First-principles data

According to r2SCAN+rVV10, C₁₂H₂₄CaCl₂N₆O₇ (No. 5) has an averaged Ca self-IFC of 145 N/m, an averaged C self-IFC of 830 N/m, an averaged O self-IFC of 475 N/m, an averaged N self-IFC of 813 N/m, an averaged H self-IFC of 246 N/m and an averaged Cl self-IFC of 41 N/m.
According to DFT (r2SCAN), CsAsF₆ (No. 148) has an averaged Cs self-IFC of 30 N/m, an averaged As self-IFC of 841 N/m and an averaged F self-IFC of 183 N/m.